{"compound": "cadmium germanium phosphide", "space_group": "P-4m2", "method": "SevenNet-l3i5 (machine-learned potential)", "cell volume V [Å³]": 92.52, "number of atoms in the cell": 4}
{"compound": "NdZnPO", "space_group": "R-3m", "method": "r2SCAN+rVV10", "unit cell volume (hexagonal axes) [Å³]": 422.4, "number of formula units Z": 6}